Simulation summary

rVV10 predicts that tantalum(IV) selenide [R-3m, rhombohedral] has a volume of the unit cell (hexagonal axes, Z = 6) of 413.9 Å³.

PBE gives MgTlH3 [Pm-3m] a volume of the unit cell (5 atoms) of 65.88 Å³.

BEEF-vdW predicts that NaInTe2 [P-3m1] has a volume of the unit cell of 126.2 Å³, a number of atoms in the cell of 4 and a volume per atom of 31.56 Å³.

PBE+D3(BJ) gives NbPF [P-6m2, hexagonal] a volume of the unit cell (6 atoms) of 92.82 Å³ and a volume per atom of 15.47 Å³.

r2SCAN gives intermetallic ScZrIr2 [Fm-3m, cubic] a volume of the unit cell of 277.8 Å³, a number of atoms in the cell of 16 and a volume per atom of 17.36 Å³.

PBEsol predicts that Cs3MoO3Br3 [R3] has a volume of the unit cell (hexagonal axes) of 885.5 Å³ and a number of formula units Z of 3.

HSE03 gives intermetallic ScTiRu [P-62m, hexagonal] a volume of the unit cell (9 atoms) of 159.5 Å³.

r2SCAN predicts that Nb3MoRu2 [Cmmm] has a volume of the unit cell of 192.4 Å³ and a number of atoms in the cell of 12.

vdW-DF-cx predicts that CsCl-type caesium bromide has a volume of the unit cell (Z = 1) of 76.90 Å³ and a volume per atom of 38.45 Å³.

MS-B86bl gives V3PdCu [I4mm] a volume of the unit cell of 132.2 Å³ and a number of atoms in the cell of 10.

MACE-MPA-0 (machine-learned potential) predicts that Hf3V3C2N4 [P3m1] has a volume of the unit cell of 125.1 Å³ and a number of formula units Z of 1.

r2SCAN predicts that BaFeN3 (barium iron nitride) [C2/m, monoclinic] has a volume of the unit cell of 379.5 Å³ and a number of atoms in the cell of 20.

PBE+D3(BJ) gives AlBNAs [P-6m2] a volume of the unit cell of 59.66 Å³ and a number of formula units Z of 1.

r2SCAN gives CaHf27Zr26N54 (calcium hafnium zirconium nitride) [P-1, triclinic] a volume of the unit cell (Z = 1) of 1281 Å³ and a volume per atom of 11.86 Å³.

PBEsol gives Fe2CoNiGe8 (iron cobalt nickel germanide) [Immm, orthorhombic] a volume of the unit cell (24 atoms) of 394.4 Å³ and a volume per atom of 16.44 Å³.

r2SCAN predicts that intermetallic Hf3TaFe8 [P3m1, trigonal] has a volume of the unit cell of 170.5 Å³ and a number of formula units Z of 1.

PBEsol gives Pt4Ag6LiAu [I4/mmm] a volume of the unit cell of 377.4 Å³ and a number of formula units Z of 2.

PBEsol gives In2GaAlP4 (indium gallium aluminum phosphide) [P3m1, trigonal] a volume of the unit cell of 184.7 Å³ and a number of formula units Z of 1.

LDA predicts that Ga4As2BrCl [Pm, monoclinic] has a volume of the unit cell of 208.1 Å³ and a number of formula units Z of 1.

r2SCAN gives Ba3Ti2O7 [C2] a volume of the unit cell of 424.3 Å³ and a number of formula units Z of 2.

r2SCAN predicts that WPd7Pt [Imm2] has a volume of the unit cell of 269.3 Å³ and a number of atoms in the cell of 18.

LDA predicts that palladium ditelluride [Pa-3, cubic] has a volume of the unit cell of 277.7 Å³, a number of atoms in the cell of 12 and a volume per atom of 23.14 Å³.

r2SCAN gives Sc7Se6S [R-3, rhombohedral] a volume of the unit cell (hexagonal axes, Z = 3) of 842.1 Å³ and a volume per atom of 20.05 Å³.

PBEsol predicts that HfCoC2 [P4/nmm] has a volume of the unit cell (Z = 2) of 77.77 Å³.